{"compound": "CuNiS₄", "space_group": "No. 15", "method": "r2SCAN+rVV10", "formation energy [eV per atom]": -0.19}
{"compound": "AlB2-type LuB₂", "method": "PBEsol", "formation energy [eV per atom]": -0.74}
{"compound": "Ta₂Zn₃Al₁₄Ge", "space_group": "No. 166", "method": "r2SCAN", "formation energy [eV per atom]": -0.02}
{"compound": "orthorhombic ZnSnN2", "space_group": "Pna21", "method": "r2SCAN", "formation energy [eV per atom]": -0.09}
{"compound": "TaSi₃C₂Ge₂", "space_group": "No. 115", "method": "SevenNet-l3i5 (machine-learned potential)", "formation energy [eV per atom]": 0.16}
{"compound": "Ti4WIr3", "space_group": "P4/mmm", "method": "r2SCAN", "formation energy [eV per atom]": -0.72}
{"compound": "RbGaPo2", "space_group": "I4/mcm", "method": "r2SCAN+rVV10", "formation energy [eV per atom]": -0.65}
{"compound": "hexacelsian (BaAl₂Si₂O₈)", "space_group": "No. 147", "method": "r2SCAN", "formation energy [eV per atom]": -3.27, "expt.": "BaAl2Si2O8 (phase not stated): formation enthalpy = -4222.1 kJ/mol (298 K)"}
{"compound": "Al₂GeO₂", "space_group": "No. 139", "method": "r2SCAN", "formation energy [eV per atom]": -1.66}
{"compound": "Ni₂Pd₂Pt", "space_group": "No. 166", "method": "r2SCAN", "formation energy [eV per atom]": -0.05}
{"compound": "AgInSeS", "space_group": "Pm", "method": "PET-OMat-S (machine-learned potential)", "formation energy [eV per atom]": -0.37}
{"compound": "V5Mn4Ga", "space_group": "P4/mmm", "method": "r2SCAN", "formation energy [eV per atom]": -0.21}
{"compound": "W₀.₈₈₉Mo₀.₁₁₁Se₂", "space_group": "No. 194", "system": "random-alloy phase", "method": "r2SCAN+rVV10", "formation energy [eV per atom]": -0.63}
{"compound": "Pt₃IrSi₂", "space_group": "No. 8", "method": "vdW-DF3-opt2", "remark": "doubtful: it includes the strain energy of another functional's geometry", "formation energy [eV per atom]": -0.68}
{"compound": "ZrSnPtSe6", "space_group": "P3m1", "method": "SevenNet-0 (machine-learned potential)", "remark": "doubtful: it includes the strain energy of another functional's geometry", "formation energy [eV per atom]": -0.68}
{"compound": "HfZr₂Se₃Te₃", "space_group": "No. 156", "method": "HSE06", "remark": "doubtful: it includes the strain energy of another functional's geometry", "formation energy [eV per atom]": -1.29}
{"compound": "CdFe₄V₂O₁₂", "space_group": "No. 194", "method": "r2SCAN+U", "formation energy [eV per atom]": -1.86}
{"compound": "ThRu₂B₂", "space_group": "No. 70", "method": "r2SCAN", "formation energy [eV per atom]": -0.64}
{"compound": "Li₂Cu₃O₄", "space_group": "No. 12", "method": "r2SCAN+U", "formation energy [eV per atom]": -1.24}
{"compound": "Co₂NiIn₃", "space_group": "No. 123", "method": "PBEsol", "formation energy [eV per atom]": 0.01}
{"compound": "CrO₂", "space_group": "No. 160", "method": "RPA@r2SCAN", "formation energy [eV per atom]": -1.70, "expt.": "CrO2 (P42/mnm): formation enthalpy = -598 kJ/mol (298 K)"}
{"compound": "PdPtAgS₃", "space_group": "No. 12", "method": "PBEsol", "formation energy [eV per atom]": -0.33}
{"compound": "Tl₂Np₂TiS₆", "space_group": "No. 12", "method": "r2SCAN+rVV10", "formation energy [eV per atom]": -1.46}
{"compound": "IrBrCl₂", "space_group": "No. 12", "method": "r2SCAN+rVV10", "formation energy [eV per atom]": -0.64}
{"compound": "Cs₂PdPt₂Se₄", "space_group": "No. 69", "method": "r2SCAN", "formation energy [eV per atom]": -0.86}
{"compound": "W3Si2O13", "space_group": "P31m", "method": "r2SCAN+U", "formation energy [eV per atom]": -2.48}
{"compound": "TaNbCo", "space_group": "Fmmm", "method": "HSE06", "remark": "doubtful: it includes the strain energy of another functional's geometry", "formation energy [eV per atom]": -0.01}
{"compound": "CsTlIn₂Cl₄", "space_group": "No. 10", "method": "AM05", "formation energy [eV per atom]": -1.23}
{"compound": "TlPbCo₂Br₈", "space_group": "No. 148", "method": "r2SCAN+U+rVV10", "formation energy [eV per atom]": -0.67}
{"compound": "Sr₂Zn₆Ga₃", "space_group": "No. 189", "method": "rev-vdW-DF2", "remark": "doubtful: it includes the strain energy of another functional's geometry", "formation energy [eV per atom]": -0.27}
{"compound": "Mg2Pt4Cu2B", "space_group": "I4/mmm", "method": "r2SCAN", "formation energy [eV per atom]": -0.60}
{"compound": "TaSi₄GeC₄", "space_group": "No. 8", "method": "HSE06", "formation energy [eV per atom]": 0.14}